Calculations on the Li_{Ga} defect in ZnInGaO4 (R3m) with HSE06 yield a transition level above valence band (+2/+1) of 0.04 eV, a transition level below conduction band (+2/+1) of 3.00 eV, a transition level above valence band (+1/0) of 0.59 eV, a transition level below conduction band (+1/0) of 2.45 eV, a transition level above valence band (0/-1) of 0.85 eV and a transition level below conduction band (0/-1) of 2.19 eV.

Calculations on AlB2-type CrB2 (P6/mmm) (+3% biaxial strain parallel to (0001)) with vdW-DF-cx yield a net moment of 0.10 μB/atom.

With r2SCAN+rVV10, we obtain for C6H18Cr2N12 (R-3) (-0.8% uniaxial strain parallel to [1-100]) a lattice constant c of 10.78 Å, a density of 1.588 g/cm³, a mean distance to the nearest neighbour of 1.121 Å, a shortest distance from C to its first shell of neighbours of 1.164 Å, a longest distance from C to its first shell of neighbours of 1.164 Å and a mean transverse strain of 0.215 %.

Calculations on N on O's site in ZnC2O4 (P21/c) (site 4e at 0.2 0.2 0.82) with r2SCAN with HSE06 band edges (remark: further charges may be stable) yield a transition level above valence band (0/-1) of 1.84 eV and a transition level below conduction band (0/-1) of 3.34 eV.

With r2SCAN, we obtain for Lu2CuB4O10 (P21/c) an elastic constant (C44) of 131 GPa, an elastic constant (C55) of 117 GPa, an elastic constant (C66) of 102 GPa, an elastic constant (C15) of 11.1 GPa, an elastic constant (C25) of 3.5 GPa and an elastic constant (C35) of 1.0 GPa.

With r2SCAN+rVV10, we obtain for Y5SnSe4 (I4/m) an interband ε2 (0.5 eV) of 27, an interband ε2 (0.75 eV) of 8.4, an interband ε2 (1 eV) of 3.4, an interband ε2 (1.25 eV) of 2.0, an interband ε2 (1.5 eV) of 2.2 and an interband ε2 (2 eV) of 5.1.

With r2SCAN+U+rVV10, we obtain for K3Na3CrBr8 (C2/m) an electrons per atom (filled shells, K 3p) of 6.0, a band centre from the valence band top (filled shells, K 3p) of -13.45 eV, an electrons per atom (filled shells, Cr 3d) of 4.6, a band centre from the valence band top (filled shells, Cr 3d) of -1.87 eV, an electrons per atom (filled shells, Br 4p) of 5.7 and a band centre from the valence band top (filled shells, Br 4p) of -2.73 eV.

Calculations on BaNiP2O7 (P-1) (calculated at 300 K) with r2SCAN+U yield a lattice thermal conductivity (a) of 3.6 W/(m K), a lattice thermal conductivity (b) of 1.5 W/(m K) and a lattice thermal conductivity (c) of 2.2 W/(m K).